We ran r²SCAN on V5Cr in Cmmm, orthorhombic and found that its maximum local magnetic moment is 1.11 Bohr magnetons, its magnetisation μ0M is 0.18 T, its magnitude of the spin polarization at the Fermi level is 3 % and its FM stabilisation energy against the most favourable competing order is -13 meV per magnetic atom.

We ran SevenNet-l3i5 (machine-learned potential) on HfAuLi2 in F-43m, cubic (remark: without LO-TO splitting) and found that its ω_max(Γ) is 309 cm^-1.

When RhNi4 in I4/mmm (+2% biaxial strain in the (001) plane) is calculated with r²SCAN, the net magnetization is 0.80 μB/atom.

When the (100) surface of MgPt5Ag2 in I4/mmm, tetragonal (3.9-Å-thick slab) is calculated with r2SCAN+SOC, the surface EA is 4.87 eV.

We ran GGA-PBEsol on Sc5GeSe3S2 in Cm and found that its atomic volume is 20.4 A^3/atom.

We ran r2SCAN+U on Li2CoW2O8 in P-1, triclinic and found that its average Li vibrational frequency ωav is 355 cm^-1, its average Co vibrational frequency ωav is 199 cm^-1, its average W vibrational frequency ωav is 198 cm^-1 and its average O vibrational frequency ωav is 476 cm^-1.

We ran r2SCAN with HSE06 band edges on Mg on Pr's site in NaPr(SeO4)2 in P-1 (in equilibrium with the phases into which the crystal would decompose) and found that its defect formation energy with EF halfway between the VBM and CBM is 1.42 eV.

When Ba2Sn2Bi2As in C2/m, monoclinic is calculated with r2SCAN+rVV10, the ΔHf is -0.66 eV/atom.

We ran r2SCAN+rVV10 on KAg2LaCl6 in R3, rhombohedral and found that its principal EFG component Vzz at the K site is 0.88 ×10²¹ V/m², its asymmetry parameter η of the K EFG tensor is 0.00, its absolute value of eQV_zz/h at the potassium nucleus is 1.28 MHz, its K NQR frequency ν_NQR (highest line) is 0.641 MHz, its principal EFG component Vzz at the La site is 2.02 ×10²¹ V/m² and its asymmetry parameter η of the La EFG tensor is 0.00.

Experiment gives AgInTe2 (I-42d) a density of 6.12 g/cm³ (chalcopyrite, X-ray) and a cohesive energy of 2.68 eV per atom (mass spectrometry). We ran r2SCAN+rVV10 on AgInTe2 in I-42d and found that its D_calc is 5.93 g cm⁻³, its decomposition energy ΔEd (compound minus competing phases) is -20 meV atom⁻¹ and its cohesive energy per atom is 3.03 eV/atom.

When Ag2ZnGa in Imm2, orthorhombic is calculated with r²SCAN, the energy width ΔE of the hyperbolic window is 0.00 eV and the average interband contribution to Im(ε) in the 800–2500 nm range is 32.

When Y6FeSb2 in P-62m, hexagonal is calculated with r2SCAN+rVV10, the rigidity modulus is 33 GPa and the E is 84 GPa.

When Pt3Sn2S2 in R-3m, rhombohedral is calculated with r²SCAN, the ΔHf is -0.38 eV/atom.

We ran r²SCAN on a slab model of the (11-20) surface of BaPdP (thickness: approx. 8 Å, indexing: ordered cell, substitution: Sr for outermost Ba) and found that its vacuum work function is 3.55 eV.

When amorphous Y2O3 on Si3Ge is calculated with r2SCAN with hybrid band edges (remark: a learned potential made the glass; this method failed its lab check), the electron tunneling barrier is 1.724 eV and the hole tunneling barrier is 2.824 eV.

We ran r²SCAN on CaMgTl2 in Fm-3m and found that its g(EF) is 0.22 per eV per atom.

When CuZnIn in F-43m, cubic is calculated with GGA-PBEsol (remark: without LO-TO splitting), the ω_max(Γ) is 187 cm^-1.

When BiZn2IrO8 in Cmmm, orthorhombic is calculated with r²SCAN, the real permittivity ε′ at 633 nm is 5.6 and the ε″(633 nm) is 8.9.

When the (210) surface of MgCd3O4 in P-43m, cubic (a half-occupied layer of MgCd termination above O, from the bulk band edges) is calculated with r²SCAN, the surface EA is 4.76 eV.

We ran r2SCAN+U on AcMnAsO6 in P312, trigonal and found that its paramagnetic Curie–Weiss temperature is -3.8 K.

We ran r²SCAN on CsSO3F in P21/c, monoclinic and found that its elastic stiffness constant C46 is -0.3 GPa.

When CaCr2As2 in I4/mmm is calculated with r²SCAN, the ⟨V_Bader⟩(Ca) is 14.4 Å^3, the ⟨V_Bader⟩(Cr) is 13.6 Å^3 and the ⟨V_Bader⟩(As) is 27.8 Å^3.

We ran HSE06 on interstitial S (S_{i}) in Cd4Se3S in Pmn21, orthorhombic and found that its (+/2+) double donor level above the valence band is 0.08 eV, its (+/2+) double donor level below the conduction band is 1.65 eV, its (0/+) donor level above the valence band is 0.39 eV and its (0/+) donor level below the conduction band is 1.33 eV.

When monolayer zirconium triselenide contacted by palladium(111) is calculated with r2SCAN+rVV10 with HSE06 band edges (remark: the sheet didn't stay whole; this method failed a lab check: a barrier's change between two contacts, against spectra), the electron barrier height is 0.373 eV and the hole barrier height is 0.85 eV.